DFT results

glassy AgAsSe (atomic ratio Ag:As:Se = 24:24:52); r2SCAN with HSE06's shift (remark: a learned potential made the glass; this method failed a lab check: Tauc gap, between like materials); computed Tauc gap 0.931 eV
Ba3LaY3O9 (R3); SevenNet-l3i5 (machine-learned potential); volume 18.3 Å³/atom
TiAuAl2 (No. 123); DFT (r2SCAN); elastic constant (C11) 230 GPa; elastic constant (C12) 100 GPa; elastic constant (C13) 90.9 GPa; elastic constant (C33) 214 GPa; elastic constant (C44) 82.8 GPa; elastic constant (C66) 84.3 GPa
Nb4Co3Ni3Ga2 (Pm); PET-OMat-S (machine-learned potential); volume 13.4 Å³/atom